Q: What does DFT (PBEsol) give for Ba2In2O5 in Ima2?
A: The conventional cell volume is 607.1 Å³ and the number of formula units Z is 4.